DFT results

[r²SCAN] ScHfPd4Si2 [Amm2]: states at the Fermi level = 0.39 per eV per atom
[PBEsol] (100)-oriented Ni2AuIn surface [I-4m2], 5.7 Å film: surface energy = 1.62 J/m²